DFT results

YSc2GaN4 (space group R-3m) by TPSS -> unit cell volume (hexagonal axes, Z = 3) 283.1 Å³
HfWO5 (space group Pm) by GGA-PBE -> unit-cell volume (Z = 1) 97.76 Å³
Hg3BeS4 (space group Amm2) by GGA-PBEsol -> unit cell volume (Z = 2) 356.1 Å³
CsKCrF6 (space group F-43m) by GGA-PBE -> cell volume (36 atoms) 708.9 Å³
TiSnO4 (space group P212121) by r²SCAN -> unit-cell volume (24 atoms) 281.4 Å³, volume per atom 11.73 Å³
Zn2BiS (space group R-3m) by SevenNet-l3i5 (machine-learned potential) -> cell volume V (hexagonal axes, 12 atoms) 254.5 Å³, volume per atom 21.21 Å³
MgY3Pd2CuAl2 (space group Amm2) by GGA-PBEsol -> unit-cell volume (18 atoms) 353.6 Å³
HfBeGa2 (space group P4/mmm) by r²SCAN -> volume of the unit cell (4 atoms) 59.52 Å³
CuPS (space group P213) by r²SCAN -> unit cell volume 190.0 Å³, number of formula units Z 4
CsCl-type RuSi by rVV10 -> cell volume V (2 atoms) 25.79 Å³
Pb2Hg6Se4Te3S (space group Fmm2) by GGA-PBEsol -> unit cell volume 2099 Å³, number of formula units Z 4
SrFe2PAs (space group I4mm) by LDA -> unit cell volume (10 atoms) 161.7 Å³
Co3Pd (space group P63/mmc) by MEAM (force field) -> cell volume (8 atoms) 97.29 Å³, volume per atom 12.16 Å³
YbCl2 (space group P-3m1) by MACE-MPA-0+D3(BJ) (machine-learned potential) -> cell volume V 77.73 Å³, number of atoms in the cell 3, volume per atom 25.91 Å³
NaLaS2 (space group R-3m) by r²SCAN -> cell volume (hexagonal axes) 306.7 Å³, number of atoms in the cell 12
Mo2Te3 (space group C2/c) by r2SCAN+rVV10 -> unit cell volume (Z = 24) 3197 Å³, volume per atom 26.64 Å³
KBeP (space group P-6m2) by LDA -> unit cell volume 58.47 Å³, number of formula units Z 1, volume per atom 19.49 Å³
SrZnO2 (space group P4/mmm) by SCAN -> conventional cell volume 55.03 Å³, number of atoms in the cell 4
Ba3Sn2RuO9 (space group P-3m1) by SevenNet-l3i5 (machine-learned potential) -> unit cell volume (Z = 1) 215.6 Å³, volume per atom 14.38 Å³
ST12 Si by r²SCAN -> conventional cell volume 219.8 Å³, number of atoms in the cell 12
CaMoB4 (space group Cmmm) by r²SCAN -> cell volume 253.9 Å³, number of atoms in the cell 24
Ti2Ta2Nb2C3 (space group C2/m) by GGA-PBEsol -> conventional cell volume 241.1 Å³, number of atoms in the cell 18
cubic Laves phase ScNi2 by HSE12s -> unit-cell volume (Z = 8) 321.8 Å³
LiVIrAl (space group F-43m) by MS2 -> unit cell volume 210.2 Å³, number of atoms in the cell 16
ScAuTe2 (space group R-3m) by r2SCAN+rVV10 -> unit cell volume (hexagonal axes) 311.7 Å³, number of formula units Z 3
Zn2W3O8 (space group R3m) by r2SCAN+U -> conventional cell volume (hexagonal axes) 449.3 Å³, number of atoms in the cell 39
NaTcO(AsO4) (space group Pnma) by r²SCAN -> volume of the unit cell 404.8 Å³, number of atoms in the cell 32
TaMn4Fe3 (space group P-3m1) by r²SCAN -> volume of the unit cell 323.0 Å³, number of formula units Z 3
BiTeF (space group R-3m) by r²SCAN -> unit cell volume (hexagonal axes, 18 atoms) 477.1 Å³
ScAuAl (space group P-62c) by r²SCAN -> conventional cell volume (Z = 6) 331.9 Å³
K2InSb (space group Cmcm) by r²SCAN -> volume of the conventional unit cell 580.6 Å³, number of formula units Z 4, volume per atom 36.29 Å³
KCdZn3P3 (space group R3m) by r²SCAN -> volume of the unit cell (hexagonal axes) 508.1 Å³, number of atoms in the cell 24